hexagonal NbN(10-10) on an orthorhombic BaH2(001) substrate
functional: r²SCAN+rVV10
shortest distance across: 1.84 Å
interface dipole: 2.31 eV

hexagonal Ti2AlN(0001) on a tetragonal TeO2(110) substrate
functional: r²SCAN+rVV10
shortest distance across: 1.79 Å
interface dipole: 0.72 eV

cubic C(110) on an orthorhombic Sr2SnS4(100) substrate, coincidence cell 2
functional: r²SCAN+rVV10
shortest distance across: 2.05 Å

hexagonal YB2(11-20) on a cubic ZnFe2O4(100) substrate
functional: r²SCAN+rVV10
shortest distance across: 1.41 Å
interface dipole: -2.84 eV

tetragonal Pt3Ge(101) on an orthorhombic Sr2Sn(100) substrate
functional: r²SCAN+rVV10
shortest distance across: 2.87 Å
interface dipole: 3.00 eV

tetragonal MgGeAs2(001) on a cubic InP(100) substrate
functional: r²SCAN+rVV10
shortest distance across: 2.35 Å

cubic TaC(100) on a rhombohedral GeSb2Te4(0001) substrate
functional: r²SCAN+rVV10
shortest distance across: 3.08 Å

hexagonal Hf5Ge3(10-10) on a tetragonal HfSiO4(101) substrate
functional: r²SCAN+rVV10
shortest distance across: 2.24 Å
interface dipole: 1.84 eV